| Crystal | Space group | Case | Method | Remark | Result |
|---|---|---|---|---|---|
| cubic Y2O3 | Ia-3 | Al_Y | DFT-HSE06 | - | (+2/+1) charge transition level above the VBM 0.62 eV; (+2/+1) charge transition level below the CBM 5.04 eV; (+1/0) charge transition level above the VBM 0.87 eV; (+1/0) charge transition level below the CBM 4.79 eV; (0/-1) charge transition level above the VBM 5.31 eV; (0/-1) charge transition level below the CBM 0.35 eV |
| tetragonal ordered Hg0.25Cd0.75Te | I-42m | F_Te | DFT-HSE06 | - | (+1/-1) charge transition level above the VBM 1.04 eV; (+1/-1) charge transition level below the CBM 0.11 eV |
| monoclinic PdN2O6 | P21/c | F_O, atomic position 4e: 0.03, 0.19, 0.21 | DD-RSH-CAM | further charges may be stable | (0/-1) charge transition level above the VBM 3.31 eV; (0/-1) charge transition level below the CBM 2.69 eV |
| monoclinic CdMg5S6 | C2/m | Cd_S, atomic position 4i: 0.24, 0, 0.76 | DFT-HSE06 | further charges may be stable | (+2/+1) charge transition level above the VBM 2.43 eV; (+2/+1) charge transition level below the CBM 0.64 eV; (+1/0) charge transition level above the VBM 2.65 eV; (+1/0) charge transition level below the CBM 0.42 eV; (0/-1) charge transition level above the VBM 2.92 eV; (0/-1) charge transition level below the CBM 0.15 eV |
| monoclinic HfO2 | P21/c | F_O-Ti_Hf complex | DFT-r2SCAN | - | (+1/0) charge transition level above the VBM 2.91 eV; (0/-1) charge transition level above the VBM 4.12 eV |
| monoclinic PdTa2S6 | C2/m | H_i | DFT-HSE06 | - | (+1/0) charge transition level above the VBM 0.29 eV; (+1/0) charge transition level below the CBM 0.02 eV |
| cubic GaP | - | Cd_Ga-v_P complex | DFT-r2SCAN | - | (+2/0) charge transition level above the VBM -0.02 eV; (0/-1) charge transition level above the VBM 1.20 eV; (-1/-2) charge transition level above the VBM 1.41 eV |
| Ba4TiSb4 | P42/nmc | interstitial H | r²SCAN+rVV10 with HSE06 band edges | - | (+1/0) charge transition level above the VBM 0.69 eV; (+1/0) charge transition level below the CBM 0.40 eV; (0/-1) charge transition level above the VBM 0.74 eV; (0/-1) charge transition level below the CBM 0.34 eV |
| chalcopyrite-type CuPN2 | - | Ca_Cu | DFT-HSE06 | - | (+1/0) charge transition level above the VBM 3.23 eV; (+1/0) charge transition level below the CBM 0.05 eV |
| trigonal ordered Hg0.2Cd0.8Se | P3m1 | v_Cd, 1b site (1/3, 2/3, 0.1) | r²SCAN+rVV10 with HSE06 band edges | - | (+2/0) charge transition level above the VBM 0.42 eV; (+2/0) charge transition level below the CBM 0.52 eV; (0/-2) charge transition level above the VBM 0.68 eV; (0/-2) charge transition level below the CBM 0.26 eV |
| tetragonal ZnCdHg2S4 | I-42m | Li_Zn | DFT-HSE06 | - | (+1/-1) charge transition level above the VBM 0.42 eV; (+1/-1) charge transition level below the CBM 0.94 eV |
| Rb2AgAs3Se6 | P21/c | Rb vacancy, site 4e at 0.08 0.11 0.23 | r²SCAN+rVV10 with HSE06 band edges | - | (0/-1) charge transition level above the VBM 0.17 eV; (0/-1) charge transition level below the CBM 1.97 eV |
| monoclinic ordered Mg0.5Cd0.5O | Cm | Li_Cd, at (0.75, 0, 0.23), Wyckoff 2a | DFT-HSE06 | further charges may be stable | (+1/-1) charge transition level above the VBM 0.66 eV; (+1/-1) charge transition level below the CBM 1.76 eV |
| BaB2Se6 | Cmce | F on Se's site, site 16g at 0.21 0.19 0.59 | r²SCAN with HSE06 band edges | - | (+1/0) charge transition level above the VBM 0.77 eV; (+1/0) charge transition level below the CBM 1.94 eV; (0/-1) charge transition level above the VBM 0.84 eV; (0/-1) charge transition level below the CBM 1.87 eV |
| orthorhombic ZnCu2GeSe2S2 | Pmn21 | v_Cu | DFT-HSE06 | - | (0/-1) charge transition level above the VBM 0.06 eV; (0/-1) charge transition level below the CBM 1.40 eV |
| triclinic V2Bi4O11 | P-1 | Cl_O, atomic position 2i: 0.02, 0.76, 0.49 | r²SCAN with HSE06 band edges | further charges may be stable | (+1/0) charge transition level above the VBM 2.76 eV |
| cotunnite-type CaH2 | - | Fe_Ca | r²SCAN with HSE06 band edges | further charges may be stable | (0/-1) charge transition level above the VBM 2.89 eV; (0/-1) charge transition level below the CBM 1.17 eV |
| tetragonal InBa3Se4Br | I4/mcm | Br_Se | DFT-HSE06 | - | (+1/-1) charge transition level above the VBM 2.44 eV; (+1/-1) charge transition level below the CBM 0.71 eV |
| monoclinic BaTe4O9 | C2/c | Cl_O, on the 8f position with (x, y, z) = (0.11, 0.26, 0.43) | DFT-HSE06 | - | (+1/-1) charge transition level above the VBM 2.53 eV; (+1/-1) charge transition level below the CBM 1.77 eV |
| tetragonal CuBO2 | I-42d | Cl_O | r²SCAN with HSE06 band edges | - | (+1/0) charge transition level above the VBM 2.84 eV; (+1/0) charge transition level below the CBM 0.07 eV |
| CuAu-I ordered In0.5Ga0.5As | - | Si_In-v_As complex, alloy in an ordered configuration | DFT-HSE06 | the host may rearrange around Si_In–v_As(0) | (+2/0) charge transition level above the VBM 0.43 eV; (+2/0) charge transition level below the CBM 0.20 eV |
| cubic WN2 | Fd-3m | Ta_W | r²SCAN with HSE06 band edges | - | (0/-1) charge transition level above the VBM 0.40 eV; (0/-1) charge transition level below the CBM 0.97 eV |
| orthorhombic SnHfO4 | Cmmm | H_i | DD-RSH-CAM | - | (+1/0) charge transition level above the VBM 5.39 eV; (+1/0) charge transition level below the CBM 0.02 eV |
| cassiterite (SnO2) | - | Ga_Sn-In_Sn complex | DFT-r2SCAN | - | (-1/-2) charge transition level above the VBM 0.55 eV |
| monoclinic AlAgSeS | Cc | v_Se | r²SCAN with HSE06 band edges | - | (+2/0) charge transition level above the VBM 0.84 eV; (+2/0) charge transition level below the CBM 1.85 eV; (0/-1) charge transition level above the VBM 2.20 eV; (0/-1) charge transition level below the CBM 0.48 eV |
| AgCuAl2S4 | I-42m | Mg on Al's site | r²SCAN with HSE06 band edges | - | (0/-1) charge transition level above the VBM 0.25 eV; (0/-1) charge transition level below the CBM 2.33 eV |
| MgZnTe2 | I-42d | Te on Zn's site | DFT-HSE06 | further charges may be stable | (+2/+1) charge transition level above the VBM 0.31 eV; (+2/+1) charge transition level below the CBM 2.48 eV; (+1/0) charge transition level above the VBM 0.61 eV; (+1/0) charge transition level below the CBM 2.18 eV; (0/-2) charge transition level above the VBM 1.71 eV; (0/-2) charge transition level below the CBM 1.08 eV |
| triclinic Zr3La4O12 | P1 | Nb_Zr, at (0.72, 0.41, 0.88), Wyckoff 1a | DD-RSH-CAM | - | (-2/-3) charge transition level above the VBM 6.00 eV; (-2/-3) charge transition level below the CBM 0.56 eV |
| beta-MoSi2 | P6222 | As_Si | DFT-HSE06 | further charges may be stable | (+1/0) charge transition level above the VBM 0.54 eV; (+1/0) charge transition level below the CBM 0.00 eV |
| monoclinic MgCu2SiTe3S | Cm | P_Si | r²SCAN+rVV10 with HSE06 band edges | - | (+1/0) charge transition level above the VBM 0.79 eV; (+1/0) charge transition level below the CBM 0.93 eV; (0/-1) charge transition level above the VBM 1.08 eV; (0/-1) charge transition level below the CBM 0.63 eV |
| tetragonal ordered CdTe0.2S0.8 | I-4m2 | v_Te | r²SCAN+rVV10 with HSE06 band edges | - | (+2/0) charge transition level above the VBM 0.62 eV; (+2/0) charge transition level below the CBM 0.76 eV |
| orthorhombic Mo2NdRbO8 | Pbcn | Nb_Mo | DFT-HSE06 | 4f levels left out | (+1/-1) charge transition level above the VBM 1.64 eV; (+1/-1) charge transition level below the CBM 3.49 eV |